formula	space group	system	method	remark	result	experimental value
ScAu/H-terminated diamond(111) interface	-	-	r2SCAN with HSE06 band edges	this method failed its lab check	E_c − E_F at the interface 4.11 eV; E_F − E_v at the interface 1.18 eV	-
Fr2KMoCl6	Fm-3m	-	r2SCAN+U+rVV10 shifted to the HSE06 gap	-	threshold energy for direct absorption of 10 per micrometer 5.25 eV; coefficient of direct absorption for 589 nm light 0.00 per μm; limiting efficiency of a 0.5-micrometre-thick solar cell based on the direct absorption spectrum 0.0 %	-
Ba₂CoO₄	P2₁/c	-	DFT (r2SCAN)	-	magnetization M 0.00 μ_B/atom	-
zinc blende InP	-	on the r2SCAN+rVV10 structure	r2SCANh	-	calculated E_g 1.55 eV	band gap 1.3 eV (sphalerite)